DFT results

## NiZn₅ (No. 155)
PBEsol results
lowest zone-center optical phonon frequency (negative if imaginary): 106.3 cm-1